Simulation summary

formula & space group & theory & result \\
\hline
BeSiAsP & I212121 & r2SCAN meta-GGA & high-frequency relative permittivity 9.16; ε_ionic 1.09; refractive index n 3.03; birefringence Δn 0.020; optical reflectivity at photon energies below Eg 0.253; electronic polarizability 12.4 Å³ per formula unit \\
NaBrO2·3H2O & P-1 & r²SCAN and r²SCAN+rVV10 & high-frequency relative permittivity 2.40; ε_ionic 2.34; refractive index n 1.55; birefringence Δn 0.115; optical reflectivity at photon energies below Eg 0.046; electronic polarizability 9.99 Å³ per formula unit \\
Ca2NbN3 & C2/c & HSE06 hybrid DFT & high-frequency relative permittivity 5.62; refractive index n 2.37; birefringence Δn 0.334; optical reflectivity at photon energies below Eg 0.165; electronic polarizability 13.3 Å³ per formula unit \\
Sr2Sn3O8 & C2/m & HSE06 hybrid DFT & high-frequency relative permittivity 3.28; refractive index n 1.81; birefringence Δn 0.118; optical reflectivity at photon energies below Eg 0.083; electronic polarizability 20.0 Å³ per formula unit \\